DFT results

- cubic GaN, nitrogen interstitial, defect formation energy minimized over growth conditions: r2SCAN with HSE06 band edges formation energy with Fermi level in mid gap 5.59 eV
- Sn3GaPd2 (I-42d): DFT (r2SCAN) magnetic moment 0.00 μB/atom
- PbTlPO4 (P2_1/m): r2SCAN with spin–orbit coupling valence spin splitting 0.00 meV, valence spin splitting coefficient α 0.00 eV Å, conduction spin splitting 0.00 meV, conduction spin splitting coefficient α 0.00 eV Å
- SnAg2BaSe4 (I222), aluminum on the tin site, defect formation energy minimized over growth conditions: r2SCAN+rVV10 with HSE06 band edges (remark: Its formation energy is below zero at every Fermi level, so either the crystal takes up this defect in bulk, or a competing phase that would limit it isn't listed) formation energy with Fermi level in mid gap -0.56 eV
- TaWSi (Pnma): DFT (r2SCAN) nearest neighbours (W–Si) 2.47 Å, nearest neighbours (Ta–Si) 2.62 Å
- LiAgSn2Br6 (R3): r2SCAN+rVV10 shifted to the HSE06 gap onset of direct absorption at 1 per μm 3.53 eV, calculated onset above band gap 0.15 eV, onset of direct absorption at 10 per μm 3.60 eV, direct absorption at 589 nm 0.00 per μm, efficiency of an ideal solar cell 0.5 μm thick by direct absorption 1.1 %
- Th3P4-type Zr3N4, samarium on the zirconium site: r2SCAN with HSE06 band edges (remark: 4f levels left out) transition level above valence band (0/-1) 0.01 eV, transition level below conduction band (0/-1) 1.56 eV
- Rh2TiY (P4/mmm): DFT (r2SCAN) nearest neighbours (Ti–Rh) 2.66 Å, nearest neighbours (Y–Rh) 3.02 Å